r2SCAN+rVV10 run on CuV2Te4 (Fd-3m) finished: unit-cell volume = 1402 Å³, number of formula units Z = 8
r²SCAN run on Ba4Ca5 (I4/mmm) finished: unit-cell volume (18 atoms) = 957.2 Å³